Q: What does r2SCAN give for Ag4Ta3SbO12 (R-3, rhombohedral)?
A: The cell volume per atom is 12.1 Å³ per atom.